First-principles data

Within N12, InPO4 (indium phosphate) [I-4] is found to have an E − E(I41/amd) of -0.180 meV atom⁻¹.